Crystal & Method & μ$_n$ at 900 K from AMSET [cm² V⁻¹ s⁻¹] & Peak n-type thermoelectric power factor S²σ at 900 K from AMSET [μW/(cm K²)] & Seebeck coefficient calculated with AMSET at 900 K and an electron concentration of 10¹⁹ cm⁻³ [μV/K] & Maximum figure of merit zT under electron doping at 900 K using an assumed lattice thermal conductivity & AMSET electron mobility along the second-best axis at 900 K [cm² V⁻¹ s⁻¹] & Polar optical phonon scattering rate of electrons in the pure crystal at 900 K [per ps] \\
\hline
zircon-type VLaO$_4$ & AMSET without the carriers' screening of phonons (r²SCAN's bands fitted to HSE06's, with spin-orbit coupling) & 2 & 2.0 & -441 & 0.16 & 1 & 837.7 \\